With DFT (PBEsol), we obtain for Pb2TiReO6 (space group Fm-3m) a volume of the conventional unit cell of 488.2 Å³ and a number of formula units Z of 4.

With DFT (PBEsol), we obtain for YGa2 (space group P6/mmm) a volume of the unit cell of 60.63 Å³ and a number of atoms in the cell of 3.